Simulation summary

| Formula | Symmetry | System | Functional | Remark | Result |
|---|---|---|---|---|---|
| intermetallic Sr4NiSn8 | Pmm2, no. 25 | - | DFT (r2SCAN) | - | plasma frequency 3.35 eV; rms Fermi velocity 4.90 ×10⁵ m/s; resistivity times mean free path 23.3 ×10⁻¹⁶ Ω m²; lowest plasma frequency 1.21 eV; highest plasma frequency 4.26 eV; resistivity times mean free path along best axis 14.7 ×10⁻¹⁶ Ω m² |
| WMoSi2 | P-6m2 | - | PBEsol+DMFT | - | largest lasting moment of a d shell in the paramagnet 0.039 μB; largest instantaneous moment of a d shell 1.706 μB; mass enhancement of the quasiparticles 1.054 |
| Na2Fe(SO4)F3 | P21/m, no. 11 | - | r2SCAN+U | - | bulk over shear modulus 1.45; longitudinal sound speed 4.65 km/s; transverse sound speed 2.78 km/s; mean sound speed 3.08 km/s; Debye temperature 397 K; minimum lattice thermal conductivity 1.1 W/(m K) |
| Cu2GaBTe4 | I-4, no. 82 | under uniaxial strain of -0.5% in the [100] direction | r2SCAN+D4 | - | energy relative to the unstrained cell 0.126 meV/atom; uniaxial stress, positive in tension -0.327 GPa |
| RbZnAs | P4/nmm | - | DFT-PBEsol | - | formation energy -0.4 eV/atom |
| ZrS (zirconium sulfide) | P4/nmm, no. 129 | Ir_Zr defect, site fraction 1/16 | r2SCAN+SOC | doubtful: it includes the strain energy of another functional's geometry | substitution energy 2.0 eV |
| Tc3Se4I | P21/c, no. 14 | V_Se defect, Wyckoff position 4e at (0.3, 0.6, 0.26) | r2SCAN+rVV10 with HSE06 band edges | - | zero phonon line (electron capture at charge +1) 1.16 eV; relaxation energy (electron capture at charge +1) 0.08 eV; emission peak if radiative (electron capture at charge +1) 1.07 eV; emission width at 300 K (electron capture at charge +1) 0.15 eV |
| intermetallic Ta2CoAl3 | R-3m, no. 166 | W_Ta defect, site fraction 1/8 | hybrid DFT (HSE06) | - | substitution energy 0.4 eV |
| LaCu2AlSi | P4/nmm | - | DFT (r2SCAN) | - | bulk modulus 102 GPa |
| SrCoF6 (strontium cobalt fluoride) | R-3m, no. 166 | - | r2SCAN+U | - | largest atomic moment 0.89 μB; magnetisation 0.00 T; lead of parallel spins over the best other order -1 meV per magnetic atom |
| intermetallic MnFe3PtNi | Pmm2, no. 25 | P = 7.5 GPa | hybrid DFT (HSE06) | - | net magnetic moment 2.3 μB/atom |
| Sc2SnC (scandium tin carbide) | R-3m, no. 166 | - | DFT (r2SCAN) | metallic, and in good metals electrons carry most of the heat | electronic thermal conductivity by Wiedemann Franz at 300 K 24 W/(m K); bulk over shear modulus 1.52; longitudinal sound speed 6.10 km/s; transverse sound speed 3.61 km/s; mean sound speed 4.00 km/s; Debye temperature 452 K; minimum lattice thermal conductivity 1.1 W/(m K) |
| Ba2ZnV2O8 (barium zinc vanadium oxide) | P21/c, no. 14 | - | DFT (r2SCAN) | - | shear modulus 28.4 GPa; Young's modulus 74.6 GPa; Poisson ratio 0.31; density 4.79 g/cm³; hydrostatic bulk modulus 65.4 GPa; universal anisotropy index 0.47 |
| InGa2N3 (indium gallium nitride) | Imm2, no. 44 | - | hybrid DFT (HSE06) | - | calculated band gap 1.9 eV |
| Ir2Al8Si | C2/m | - | DFT (r2SCAN) | - | states at the Fermi level 0.21 per eV per atom |
| Mn23C6 (manganese carbide) | Fm-3m, no. 225 | Ge_C defect, site fraction 1/6 | DFT-PBEsol | doubtful | substitution energy 2.6 eV |
| K3Sc2AlSe6 (potassium scandium aluminum selenide) | C2/m, no. 12 | - | r2SCAN+rVV10 shifted to the HSE06 gap | - | refractive index at long wavelengths 2.41; electronic permittivity 5.79; refractive index at 589 nm 2.61; birefringence at long wavelengths 0.180; birefringence at 589 nm 0.293; onset of direct absorption at 1 per μm 2.69 eV |
| ZnBeTe2 (zinc beryllium telluride) | P-4m2, no. 115 | - | full matrix elements in PBEsol, on HSE06's bands | - | electron mobility from full matrix elements 290 cm²/(V s) |
| PdSb2 (palladium antimonide) | Pnnm, no. 58 | - | vdW-DF2 | - | density of states within about 0.2 eV of the Fermi level 0.478 states/eV per atom |
| o-HfO2 | Pca21, no. 29 | Sr_Hf-Al_Hf pair | PBE0 | the host may rearrange around Al_Hf–Sr_Hf(-1) | transition level above valence band (-1/-3) 2.26 eV |
| Ag2GeS3 | Imm2, no. 44 | free carriers (electrons) | r2SCAN + spin-orbit coupling | The undoped crystal's own electrons and holes change the coefficient by 10 μV/K or more up to 10¹⁸ per cm³ at 300 K, up to 10¹⁹ at 600 K and up to 10¹⁹ at 900 K, and the second set's often at heavier doping and lower temperature too. Those values hang on the gap, and on giving electrons and holes the same relaxation time. r2SCAN usually makes a gap too narrow. HSE06 gives these bands a gap of 0.80 eV | Seebeck coefficient at 600 K (doping 1e+18 per cm³) -120 μV/K; Seebeck coefficient at 600 K (doping 1e+19 per cm³) -154 μV/K; Seebeck coefficient at 600 K (doping 1e+20 per cm³) -120 μV/K |
| intermetallic RhPt2Ga2 | P-3m1, no. 164 | - | DFT (r2SCAN) | - | bulk modulus 186 GPa |
| Bi8Te3 (bismuth telluride) | R-3m, no. 166 | - | r2SCAN+rVV10 | - | reflectance (450 nm) 77 %; reflectance (550 nm) 73 %; reflectance (633 nm) 68 %; reflectance (650 nm) 68 % |
| chalcopyrite BeSnAs2 | - | - | QSGW with the vertex | - | band gap by QSGW with the vertex 1.57 eV; least direct gap by QSGW with the vertex 1.83 eV |